Computed values

When hexagonal Sr2CuAuP2 (P-6m2, No. 187) is calculated with r²SCAN, the Vzz(Sr) is -1.87 ×10²¹ V/m², the strontium electric field gradient (EFG) asymmetry parameter is 0.00, the modulus of the strontium nuclear quadrupole coupling e²Qq/h is 13.8 MHz, the max. NQR freq. (Sr) is 2.29 MHz, the Vzz(Cu) is 10.5 ×10²¹ V/m² and the copper electric field gradient (EFG) asymmetry parameter is 0.00.
We ran r²SCAN on rhombohedral CdIrF6 (R-3, No. 148) and found that its Vzz(Cd) is -1.41 ×10²¹ V/m², its cadmium electric field gradient (EFG) asymmetry parameter is 0.00, its Vzz(F) is 17.4 ×10²¹ V/m² and its fluorine electric field gradient (EFG) asymmetry parameter is 0.11.
We ran r²SCAN on tetragonal NbRuPtGa (I-4m2, No. 119) and found that its Vzz(Nb) is -2.78 ×10²¹ V/m², its niobium electric field gradient (EFG) asymmetry parameter is 0.00, its modulus of the niobium nuclear quadrupole coupling e²Qq/h is 21.5 MHz, its max. NQR freq. (Nb) is 3.58 MHz, its Vzz(Ru) is -2.17 ×10²¹ V/m² and its ruthenium electric field gradient (EFG) asymmetry parameter is 0.00.
We ran r²SCAN on fergusonite-type NdTaO4 and found that its Vzz(Ta) is -26.3 ×10²¹ V/m², its tantalum electric field gradient (EFG) asymmetry parameter is 0.11, its modulus of the tantalum nuclear quadrupole coupling e²Qq/h is 2019 MHz and its max. NQR freq. (Ta) is 432 MHz.
We ran r²SCAN on trigonal YMgPd2Ga2 (P-3m1, No. 164) and found that its Vzz(Y) is -3.35 ×10²¹ V/m², its yttrium electric field gradient (EFG) asymmetry parameter is 0.00, its Vzz(Mg) is 0.25 ×10²¹ V/m², its magnesium electric field gradient (EFG) asymmetry parameter is 0.00, its modulus of the magnesium nuclear quadrupole coupling e²Qq/h is 1.19 MHz and its max. NQR freq. (Mg) is 0.356 MHz.
When monoclinic Ca2BiAlO6 (P21/c, No. 14) is calculated with r²SCAN, the Vzz(Ca) is -2.57 ×10²¹ V/m², the calcium electric field gradient (EFG) asymmetry parameter is 0.19, the modulus of the calcium nuclear quadrupole coupling e²Qq/h is 2.54 MHz, the max. NQR freq. (Ca) is 0.542 MHz, the Vzz(Bi) is -4.49 ×10²¹ V/m² and the bismuth electric field gradient (EFG) asymmetry parameter is 0.92.
We ran r²SCAN on hexagonal Y2Ni3Ga (P63/mmc, No. 194) and found that its Vzz(Y) is 1.16 ×10²¹ V/m², its yttrium electric field gradient (EFG) asymmetry parameter is 0.00, its Vzz(Ni) is 1.33 ×10²¹ V/m², its nickel electric field gradient (EFG) asymmetry parameter is 0.78, its modulus of the nickel nuclear quadrupole coupling e²Qq/h is 5.23 MHz and its max. NQR freq. (Ni) is 2.87 MHz.
When orthorhombic BiPdTe (Pmn21, No. 31) is calculated with r2SCAN+rVV10, the Vzz(Bi) is 52.3 ×10²¹ V/m², the bismuth electric field gradient (EFG) asymmetry parameter is 0.03, the modulus of the bismuth nuclear quadrupole coupling e²Qq/h is 534 MHz, the max. NQR freq. (Bi) is 89.0 MHz, the Vzz(Pd) is 1.99 ×10²¹ V/m² and the palladium electric field gradient (EFG) asymmetry parameter is 0.51.